Compound  Space group  Case  Functional  Remark  Result
chalcopyrite CuAlTe2  -  -  SOGGA  -  formation energy -0.23 eV/atom
Y8RhSe7(401) surface  Cmmm, no. 65  -  DFT (r2SCAN)  -  work function 2.78 eV
La4AgTe2Se  P2/m  -  r2SCAN+rVV10  -  magnetisation 0.024 T; spin polarisation at Fermi level -10 %
Y4InN5  I4/mmm, no. 139  -  DFT (r2SCAN)  -  density 6.27 g/cm³; energy above competing phases 46 meV/atom; cohesive energy 5.82 eV/atom
Fe2Pd3CuZn2Al4  P-3m1, no. 164  -  DFT (r2SCAN)  -  largest atomic moment 2.08 μB; magnetisation 0.00 T; size of the spin polarisation at Fermi level 0.00 %; lead of parallel spins over the best other order -65.4 meV per magnetic atom
CdPbSSe  R3m, no. 160  -  DFT (LDA)  -  hole mass (harmonic mean over directions) 0.637 m_e
Ta2VRh5  Pbam, no. 55  -  DFT (r2SCAN)  -  states at the Fermi level per eV per atom of its element (Ta 5d) 0.28; states at the Fermi level per eV per atom of its element (V 3d) 0.98; states at the Fermi level per eV per atom of its element (Rh 4d) 0.34
RbAuO2  Cmcm, no. 63  absolute temperature 600 K  DFT (r2SCAN)  -  frequency below which heat is carried in 100 nm grains (50%) 130 cm-1; frequency below which heat is carried in 100 nm grains (90%) 250 cm-1
KCu4S3  P4/mmm, no. 123  -  DFT (r2SCAN)  -  rms displacement along one axis at 298 K (K) 0.141 Å; rms displacement along one axis at 298 K (Cu) 0.150 Å; rms displacement along one axis at 298 K (S) 0.109 Å
SrLaCuSeS2  Cmcm, no. 63  -  r2SCAN+rVV10  elastically unstable  elastic constant (C11) 122 GPa; elastic constant (C12) 35.7 GPa; elastic constant (C13) 19.4 GPa; elastic constant (C22) 64.2 GPa; elastic constant (C23) 30.7 GPa; elastic constant (C33) 92.9 GPa
L12 Ti3Al  -  -  DFT (r2SCAN)  -  permittivity at 633 nm (ε1) -0.15; permittivity at 633 nm (ε2) 24
NiCrF6  R-3, no. 148  -  r2SCAN+U  -  energy above hull 0.0 meV/atom; density 3.99 g/cm³
MgZrF6  Fm-3m, no. 225  -  hybrid DFT (HSE06)  -  electronic permittivity 1.90; refractive index 1.38; birefringence 0.000; reflectance below the gap 0.025; electronic polarisability 7.02 Å³ per formula unit
Rb2AgSnBr5  Cmc21, no. 36  -  r2SCAN+rVV10  -  electron effective mass 0.74 m_e
Ba2In2Sb3  C2/m, no. 12  -  G₀W₀@r2SCAN  -  lifetime of electrons at 2 eV by G0W0 8.7 fs; inelastic mean free path of electrons at 2 eV by G0W0 2.4 nm; inelastic mean free path of electrons at 5 eV by G0W0 0.8 nm; lifetime of holes at 2 eV by G0W0 6.1 fs; inelastic mean free path of holes at 2 eV by G0W0 1.4 nm
hexagonal BN(0001)/P(010) stack  -  -  r2SCAN+rVV10 with HSE06 band edges  -  valence offset (film less substrate) -2.30 eV; conduction offset (film less substrate) 2.82 eV